Calculated properties

monoclinic Ca8Bi3Sb3 in No. 5 by r2SCAN+rVV10 -> phonon entropy at 50 K 95 J/(mol K), phonon entropy at 100 K 245 J/(mol K), phonon entropy at 200 K 455 J/(mol K), phonon entropy at 298 K 588 J/(mol K), phonon entropy at 600 K 827 J/(mol K), phonon entropy at 1000 K 1005 J/(mol K)
triclinic SnBSe3 in No. 1 by r2SCAN+rVV10 -> C_V at 50 K 40.5 J/(mol K), C_V at 100 K 73.0 J/(mol K), C_V at 200 K 98.0 J/(mol K), C_V at 298 K 109.0 J/(mol K), C_V at 600 K 120.0 J/(mol K), C_V at 1000 K 123.0 J/(mol K)
trigonal Ru2IrO6 in No. 164, +1.6% biaxial strain in (0001), no Poisson relaxation by PBEsol+DMFT -> electronic specific heat coefficient 10.035 mJ/(mol K²)
orthorhombic HfRh in No. 62 by r2SCAN meta-GGA -> formation energy relative to the convex hull 29 meV/atom, cohesive energy of the solid 6.82 eV atom⁻¹, density of states at the Fermi level 0.37 per eV per atom, γ_band 1.76 mJ/(mol K²), theoretical density 13.24 g/cm3, DFT+SOC formation energy -0.921 eV atom⁻¹; vs experimental value: HfRh (phase not stated): Sommerfeld coefficient = 2.5 mJ/(mol K²) (annealed 2 h at 1300 C, low-temperature specific heat), formation enthalpy = -191.6 kJ/mol (calorimeter at 1400 K, high-temperature mixing calorimetry)
cubic Mo4Ag3O12 in No. 204 by PBEsol+DMFT -> electronic specific heat coefficient 12.56 mJ/(mol K²)
NbSi in Pnma by PBEsol+DMFT -> electronic specific heat coefficient 2.994 mJ/(mol K²)
Y5Nb2O12 in C2/m by r2SCAN meta-GGA -> phonon entropy at 50 K 19 J/(mol K), phonon entropy at 100 K 84 J/(mol K), phonon entropy at 200 K 238 J/(mol K), phonon entropy at 298 K 372 J/(mol K), phonon entropy at 600 K 663 J/(mol K), phonon entropy at 1000 K 895 J/(mol K)
orthorhombic GaAlGe in No. 62 by r2SCAN meta-GGA -> formation energy relative to the convex hull 133 meV/atom, cohesive energy of the solid 3.30 eV atom⁻¹, density of states at the Fermi level 0.25 per eV per atom, γ_band 1.74 mJ/(mol K²), theoretical density 4.71 g/cm3
tetragonal BaSrTi2OSe2F2 in No. 107 by r2SCAN meta-GGA -> formation energy relative to the convex hull 70 meV/atom, cohesive energy of the solid 5.32 eV atom⁻¹, density of states at the Fermi level 0.19 per eV per atom, γ_band 3.96 mJ/(mol K²), theoretical density 5.29 g/cm3
orthorhombic Y6Rh2Bi in No. 71 by r2SCAN meta-GGA -> formation energy relative to the convex hull 66 meV/atom, cohesive energy of the solid 4.86 eV atom⁻¹, density of states at the Fermi level 0.72 per eV per atom, γ_band 15.21 mJ/(mol K²), theoretical density 6.49 g/cm3, DFT+SOC formation energy -0.641 eV atom⁻¹
tetragonal Zr3RuZn2 in No. 123 by PBEsol+DMFT -> electronic specific heat coefficient 5.298 mJ/(mol K²)
orthorhombic Pd3InSb2 in No. 63 by r2SCAN meta-GGA -> formation energy relative to the convex hull 0.0 meV/atom, cohesive energy of the solid 3.79 eV atom⁻¹, density of states at the Fermi level 0.39 per eV per atom, γ_band 5.52 mJ/(mol K²), theoretical density 9.23 g/cm3, DFT+SOC formation energy -0.485 eV atom⁻¹